Calculated properties

With HSEsol, we obtain for Pd3FeCu2 (#123) a volume of the conventional unit cell (Z = 1) of 79.38 Å³.
With r²SCAN, we obtain for Y2CuGaGe2 (#44) a volume of the conventional unit cell (12 atoms) of 239.9 Å³.
With rev-vdW-DF2, we obtain for GeP (#160) a volume of the conventional unit cell (hexagonal axes, Z = 6) of 259.7 Å³ and a volume per atom of 21.64 Å³.
With GGA-PBEsol, we obtain for LuAlSi (#63) a conventional cell volume (Z = 4) of 216.5 Å³.
Calculations on EuYBiAuO6 (#2) with r²SCAN yield a cell volume V of 287.4 Å³ and a number of formula units Z of 2.
With PET-MAD-S 1.6 (machine-learned potential), we obtain for Hg8SSe3Te4 (#12) a cell volume V of 825.6 Å³ and a number of atoms in the cell of 32.
With r²SCAN, we obtain for Pr5Sn4 (#62) a cell volume of 1156 Å³, a number of formula units Z of 4 and a volume per atom of 32.12 Å³.
With r2SCAN+rVV10, we obtain for Zn5Te4S (#44) a unit cell volume of 525.4 Å³, a number of formula units Z of 2 and a volume per atom of 26.27 Å³.
With GGA-PBEsol, we obtain for CsKHgSe2 (#119) a volume of the unit cell of 327.7 Å³ and a number of atoms in the cell of 10.
Calculations on Li2Fe3BiO8 (#166) with PBE+U yield a volume of the unit cell (hexagonal axes) of 495.2 Å³, a number of atoms in the cell of 42 and a volume per atom of 11.79 Å³.
Calculations on Ti3Te2Se (#155) with GGA-PBEsol yield a unit cell volume (hexagonal axes, Z = 3) of 344.9 Å³.
With r2SCAN+rVV10, we obtain for Ti4Mo3Pt (Pmmm) a volume of the unit cell (Z = 1) of 123.6 Å³.
With GGA-PBEsol, we obtain for Sc7BiO4S8 (#107) a unit cell volume (Z = 2) of 690.0 Å³.
Calculations on Au (Im-3m) with LDA yield a volume of the unit cell of 33.80 Å³ and a number of atoms in the cell of 2.
Calculations on Y2AlGaO6 (R3) with MACE-MPA-0 (machine-learned potential) yield a unit cell volume (hexagonal axes, 30 atoms) of 330.1 Å³.
Calculations on MgHgZnTe3 (#44) with LDA yield a volume of the conventional unit cell (12 atoms) of 376.6 Å³ and a volume per atom of 31.38 Å³.
With GGA-PBEsol, we obtain for InGaAl2P3Sb (#8) a volume of the conventional unit cell of 374.5 Å³ and a number of formula units Z of 2.
With rev-vdW-DF2, we obtain for Al2Si2TeSe (#10) a unit cell volume of 306.0 Å³, a number of formula units Z of 2 and a volume per atom of 25.50 Å³.
With GGA-PBEsol, we obtain for hP12-WB2 (P63/mmc) a volume of the unit cell (12 atoms) of 108.7 Å³.
Calculations on TiRu2RhAl2 (Cmmm) with BEEF-vdW yield a cell volume V of 167.9 Å³ and a number of formula units Z of 2.
Calculations on Nd3Cu4Sn2Ge2 (#71) with r²SCAN yield a conventional cell volume of 444.0 Å³ and a number of formula units Z of 2.
Calculations on Lu2O3 (#191) with MACE-MPA-0 (machine-learned potential) yield a volume of the unit cell (5 atoms) of 85.93 Å³.
Calculations on Zr3Nb2MnGe3 (#71) with r²SCAN yield a unit cell volume of 655.9 Å³ and a number of formula units Z of 4.
With r²SCAN, we obtain for PbReO4 (Cmcm) a volume of the unit cell of 327.4 Å³ and a number of atoms in the cell of 24.
With r²SCAN, we obtain for CaGa2As2 (#10) a volume of the conventional unit cell of 456.8 Å³, a number of atoms in the cell of 20 and a volume per atom of 22.84 Å³.
With r²SCAN, we obtain for vacancy-ordered double perovskite Cs2TeI6 a unit cell volume (36 atoms) of 1684 Å³ and a volume per atom of 46.77 Å³.
With SevenNet-0 (machine-learned potential), we obtain for ZrNbCrN3 (#44) a conventional cell volume (Z = 2) of 130.9 Å³.
Calculations on Pb2SnMgS4 (#2) with r²SCAN yield a cell volume of 191.6 Å³ and a number of formula units Z of 1.
Calculations on L12 Ni3Sn (#221) with GGA-PBEsol yield a cell volume V (4 atoms) of 49.74 Å³.
Calculations on Ca2BiH (#129) with r2SCAN+rVV10 yield a unit cell volume (8 atoms) of 187.2 Å³.
Calculations on HfTa3C3Si (R3m) with HSE yield a unit cell volume (hexagonal axes) of 307.6 Å³, a number of formula units Z of 3 and a volume per atom of 12.82 Å³.
With HSE, we obtain for SrCuIn2Ge (#107) a cell volume V of 232.6 Å³ and a number of formula units Z of 2.